{"compound": "InSb3Se3Te3", "space_group": "Pm", "system": "2D sheet, 1 layer", "method": "PET-OMat-S+D3(BJ) (machine-learned potential)", "energy of cleavage [J/m2]": 0.40}
{"compound": "Sb2SeTe2", "space_group": "Pm", "system": "2D sheet, 1 layer", "method": "PBE+D3(BJ)", "energy of cleavage [J/m2]": 0.45}
{"compound": "TiSnS2Se2", "space_group": "Pm", "system": "2D sheet, 4 layers", "method": "optB88-vdW", "remark": "doubtful: it includes the strain energy of another functional's geometry", "energy of cleavage [J/m2]": 0.29}
{"compound": "2H-WSSe", "space_group": "P63mc", "system": "sheet, 2 layers", "method": "PET-OMAD-S+D3(BJ) (machine-learned potential)", "energy of cleavage [J/m2]": 0.98}